First-principles data

| compound | symmetry | case | theory | remark | result |
|---|---|---|---|---|---|
| YCuSi | P4/nmm | at 6 GPa | HSE12 | - | density of states within about 0.2 eV of the Fermi level 0.218 states/eV per atom |
| Au2GaSn2 | Cmc21 | +2.4% uniaxial strain along [010] | DFT-LDA | - | density of states within about 0.2 eV of the Fermi level 0.258 states/eV per atom |
| LaY2Cu | No. 123 | (110) face, slab thickness = 4.9 Å | vdW-DF-C09 | - | density of states within about 0.2 eV of the Fermi level 1.110 states/eV per atom |
| Au2B | No. 58 | in the Pt2B lattice | HSE06 hybrid DFT | - | density of states within about 0.2 eV of the Fermi level 0.378 states/eV per atom |
| hcp calcium | No. 194 | (0001) face, slab thickness = 16.0 Å | optB86b-vdW | - | density of states within about 0.2 eV of the Fermi level 1.415 states/eV per atom |
| NbMoSe4 | No. 160 | P = 1.5 GPa | r²SCAN+rVV10 | - | density of states within about 0.2 eV of the Fermi level 0.453 states/eV per atom |
| Rh2Cu3 | No. 166 | +1.5% (0001) biaxial strain, out-of-plane dimension fixed | SG4 | - | density of states within about 0.2 eV of the Fermi level 0.896 states/eV per atom; energy relative to the unstrained cell 8.220 meV/atom; mean in-plane stress, positive in tension 6.976 GPa |
| HfIn3N4 | No. 221 | - | TPSS | - | density of states within about 0.2 eV of the Fermi level 0.267 states/eV per atom |
| BaIrSiO6 | No. 149 | +2% uniaxial deformation along [11-20], cell otherwise fixed | r2SCAN meta-GGA | - | density of states within about 0.2 eV of the Fermi level 0.201 states/eV per atom; spin polarisation near the Fermi level 62.16 %; largest spin moment on one atom 1.260 μB; energy relative to the unstrained cell 4.058 meV/atom; uniaxial stress, positive in tension 4.630 GPa |
| Fe2Co3Ga | No. 12 | - | HSE06 hybrid DFT | - | density of states within about 0.2 eV of the Fermi level 0.299 states/eV per atom; spin polarisation near the Fermi level -21.57 %; largest spin moment on one atom 3.213 μB |
| Au4AgSn3 | No. 25 | uniaxial strain ∥ [001]: -1% | optB88-vdW | doubtful: it relaxed to a cell whose proportions differ from the given one's by over 8% | density of states within about 0.2 eV of the Fermi level 0.376 states/eV per atom; energy relative to the unstrained cell -0.010 meV/atom; uniaxial stress, positive in tension -0.094 GPa |
| Ti3WAl2 | No. 164 | - | DFT (PBEsol) | - | density of states within about 0.2 eV of the Fermi level 0.417 states/eV per atom; shear modulus (Hill average) 76.67 GPa; Young's modulus (Hill average) 197.0 GPa; elastic constant C11 278.5 GPa; elastic constant C12 112.1 GPa; elastic constant C13 75.53 GPa |